{"formula": "Rb2Mg2PSb", "sg": "P4mm, no. 99", "xc": "r2SCAN", "unit cell volume [Å³]": 182.3, "number of atoms in the cell": 6}
{"formula": "Ba2PtNi3 intermetallic", "sg": "R-3m, no. 166", "xc": "PBEsol", "unit cell volume (hexagonal axes, 18 atoms) [Å³]": 323.9}
{"formula": "Ga3PAsSb", "sg": "C222, no. 21", "xc": "PET-OMat-S (machine-learned potential)", "unit cell volume (Z = 4) [Å³]": 593.8}
{"formula": "TiRhCoNi intermetallic", "sg": "Pmmm, no. 47", "xc": "PBEsol", "unit cell volume (Z = 1) [Å³]": 48.43}
{"formula": "zirconium titanium silicide ZrTiSi2", "sg": "Pmmm, no. 47", "xc": "PBE", "unit cell volume [Å³]": 65.42, "number of formula units Z": 1}
{"formula": "YPd2In intermetallic", "sg": "Fm-3m, no. 225", "xc": "MS2", "unit cell volume [Å³]": 302.8, "number of atoms in the cell": 16, "volume per atom [Å³]": 18.92}
{"formula": "CsYCdSe3", "sg": "Cmcm", "xc": "rVV10", "unit cell volume [Å³]": 764.9, "number of atoms in the cell": 24}
{"formula": "sodium hydrogen selenide (NaHSe)", "sg": "P21/m, no. 11", "xc": "PBE0", "unit cell volume [Å³]": 117.8, "number of atoms in the cell": 6}
{"formula": "anatase TiO2", "sg": "I41/amd", "xc": "rigid-ion Morse (force field)", "unit cell volume [Å³]": 137.0, "number of formula units Z": 4, "volume per atom [Å³]": 11.41}
{"formula": "hafnium zirconium platinum germanide HfZrPt2Ge2", "sg": "P-4m2, no. 115", "xc": "r2SCAN", "unit cell volume [Å³]": 116.5, "number of formula units Z": 1}
{"formula": "barium copper oxide BaCu2O4", "sg": "I41/a, no. 88", "xc": "r2SCAN+U", "unit cell volume [Å³]": 372.7, "number of formula units Z": 4}
{"formula": "alpha-PbO2-type GeO2", "sg": "Pbcn", "xc": "r2SCAN", "unit cell volume (12 atoms) [Å³]": 109.6}
{"formula": "BST50 (BaSrTi2O6)", "sg": "P4/mmm, no. 123", "xc": "rigid-ion Morse (force field)", "unit cell volume (10 atoms) [Å³]": 124.5, "volume per atom [Å³]": 12.45}
{"formula": "Ba8SbAs3", "sg": "Amm2, no. 38", "xc": "r2SCAN", "unit cell volume [Å³]": 950.3, "number of formula units Z": 2, "volume per atom [Å³]": 39.59}
{"formula": "scandium zinc boride ScZn3B", "sg": "Pm-3m, no. 221", "xc": "SCAN", "unit cell volume [Å³]": 72.24, "number of formula units Z": 1, "volume per atom [Å³]": 14.45}
{"formula": "CdAsP", "sg": "I212121, no. 24", "xc": "PBEsol", "unit cell volume [Å³]": 276.6, "number of formula units Z": 4}
{"formula": "silver copper tin antimonide Ag6Cu6Sn3Sb", "sg": "Pmm2, no. 25", "xc": "MACE-MPA-0 (machine-learned potential)", "unit cell volume (16 atoms) [Å³]": 275.4}
{"formula": "Cd3GaSb3", "sg": "C2221", "xc": "r2SCAN+rVV10", "unit cell volume (28 atoms) [Å³]": 815.9}
{"formula": "ZrPt2Ni intermetallic", "sg": "P4/mmm, no. 123", "xc": "PBEsol", "unit cell volume [Å³]": 59.79, "number of formula units Z": 1, "volume per atom [Å³]": 14.95}
{"formula": "cubic rubidium hexabromostannate", "xc": "HSE06+D3", "unit cell volume (Z = 4) [Å³]": 1163}
{"formula": "Y2SbNbO8", "sg": "C2, no. 5", "xc": "SevenNet-0 (machine-learned potential)", "unit cell volume (Z = 2) [Å³]": 305.8}
{"formula": "H2MnFeO4", "sg": "Pmc21", "xc": "PBEsol", "unit cell volume [Å³]": 128.0, "number of atoms in the cell": 16}
{"formula": "C6Br6", "sg": "P21/c", "xc": "PET-OMat-S+D3(BJ) (machine-learned potential)", "unit cell volume [Å³]": 522.5, "number of formula units Z": 2}
{"formula": "SrC3F", "sg": "P-3m1", "xc": "r2SCAN", "unit cell volume (10 atoms) [Å³]": 130.4}
{"formula": "SrTl intermetallic", "sg": "Pm-3m, no. 221", "xc": "LDA", "unit cell volume (Z = 1) [Å³]": 61.66}
{"formula": "sodium gallium bismuth iodide NaGaBiI", "sg": "P63mc, no. 186", "xc": "PET-OMAD-S (machine-learned potential)", "unit cell volume [Å³]": 331.8, "number of atoms in the cell": 8}
{"formula": "tungsten platinum gallium sulfide W4PtGaS8", "sg": "F-43m, no. 216", "xc": "r2SCAN", "unit cell volume (56 atoms) [Å³]": 1020, "volume per atom [Å³]": 18.21}
{"formula": "Ga2AlNP2", "sg": "I-4m2, no. 119", "xc": "rSCAN", "unit cell volume (12 atoms) [Å³]": 205.9}
{"formula": "ordered Cd0.5Hg0.5Se", "sg": "Cm, no. 8", "xc": "SevenNet-0+D3(BJ) (machine-learned potential)", "unit cell volume [Å³]": 468.0, "number of atoms in the cell": 16}
{"formula": "MgYAuGa intermetallic", "sg": "F-43m, no. 216", "xc": "LDA", "unit cell volume (16 atoms) [Å³]": 307.1}
{"formula": "Pb5Sn3", "sg": "R3m", "xc": "optB88-vdW", "unit cell volume (hexagonal axes) [Å³]": 978.1, "number of atoms in the cell": 24, "volume per atom [Å³]": 40.76}
{"formula": "LaPI", "sg": "C2/m, no. 12", "xc": "r2SCAN+rVV10", "unit cell volume [Å³]": 423.0, "number of formula units Z": 4, "volume per atom [Å³]": 35.25}